We ran hybrid DFT (HSE06) on Ag3TaS4 (space group P-43m) and found that its computed least direct gap is 3.30 eV, its computed band gap with spin-orbit coupling is 2.73 eV and its computed least direct gap with spin-orbit coupling is 3.24 eV. We ran hybrid DFT (HSE06) on monoclinic C₁₄H₁₅ClO₂ (space group P2₁) and found that its computed least direct gap is 4.91 eV and its computed band gap with spin-orbit coupling is 4.91 eV. We ran DFT (r2SCAN) on cubic scandium zinc carbide (Sc₃ZnC) (space group Pm3̄m) and found that its density of states within about 0.4 eV of the Fermi level is 0.859 states/eV per atom and its highest zone-centre vibration of the computed cell is 525.5 cm⁻¹. We ran r2SCAN+rVV10 on orthorhombic calcium cadmium arsenide (Ca₂CdAs₂) (space group Cmc2₁) (600 K) and found that its cubic forces at classical thermal displacements percent of harmonic is 26, its four phonon percent of heat carrying phonons scattering is 10 and its tunnelling percent of conductivity is 19.